First-principles data

Compound	Symmetry	Method	Remark	Magnetic moment [μB per formula unit]
Sr3Cr2O8	R-3m, rhombohedral	r2SCAN+D3	-	2.00
NaLiEr2Te4	R-3m, rhombohedral	DFT (r2SCAN)	4f moments left out	0.00
Mn2Ir5SiB2	P4/mbm, tetragonal	DFT (r2SCAN)	-	0.00
NbVPd10	C2/m, monoclinic	DFT (r2SCAN)	another spin order may be lower	1.87
Cu2Th5As2O8	I4/mmm	DFT (r2SCAN)	-	0.00
Sr2(CO3)2Cl	C2/m, monoclinic	DFT (r2SCAN)	-	1.00
Be2CoCl6	C2/c, monoclinic	r2SCAN+U	-	0.00
K2Nb3Tc3Te6	P-6	r2SCAN+rVV10	-	0.00
VW3B2	Cm, monoclinic	DFT (r2SCAN)	-	0.00
KPbVO4	Pnma	DFT (r2SCAN)	-	0.00
FePd7	Fm-3m	DFT (LDA)	-	4.93
Hf17TiO19N11	Cm	DFT (r2SCAN)	the magnetic order is undecided	1.00
KCuHgS2	I-4m2	DFT (r2SCAN)	-	0.00
BiPaCl8	Pnma, orthorhombic	rev-vdW-DF2	-	0.00
YZrSn	Pnma, orthorhombic	DFT (r2SCAN)	-	1.61
Co6BSi2	P-62m, hexagonal	MGGAC	other calculations of this phase find no net moment	7.11
PbCrO3	Pm-3m, cubic	optB88-vdW	not the ground state	2.00
SrMnPF	P4/nmm, tetragonal	DFT (r2SCAN)	-	0.00
lithium metatitanate (Li2TiO3)	Cmc2_1, orthorhombic	DFT (r2SCAN)	-	0.00
Mg4Zn3NiO8	P3m1	AM05+U	another spin order may be lower	2.00
LiNiGaF6	P4_2nm, tetragonal	DFT (r2SCAN)	the magnetic order is undecided	2.00
CoS2	Pa-3	hybrid DFT (HSE06)	-	1.00
LiEuN	P4_2/mmc, tetragonal	DFT (r2SCAN)	-	7.00
NbFeNiIn	Imm2, orthorhombic	r2SCAN+rVV10	another spin order may be lower	2.02